crystal, space group, theory, d ln M/d ln V, modulus of hydrostatic compression [GPa]
Fe2CrAl, Fm-3m, DFT (r2SCAN), 2.50, 124
AgInTi, Cmcm, DFT (r2SCAN), 0.63, 98.2
Al4Mn3, C2/m, DFT (r2SCAN), 1.48, 70.9
Ge6V2W, C222, DFT (r2SCAN), 4.34, 149